First-principles data

Task: estimate the r2SCAN+rVV10 result for Y3Mn4ZnGa (space group C2/m).
Answer: DOS at E$_F$ 0.73 per eV per atom

Task: estimate the r²SCAN result for Pr$_2$Os$_3$B$_5$ (space group C2, no. 5).
Answer: DOS at E$_F$ 0.384 per eV per atom

Task: estimate the r2SCAN+rVV10 result for CsCl-type ZrZn.
Answer: DOS at E$_F$ 0.154 per eV per atom

Q: What does r²SCAN give for ZrMnIr$_2$ (space group Fm$\bar{3}$m, no. 225)?
A: The DOS at E$_F$ is 0.202 per eV per atom.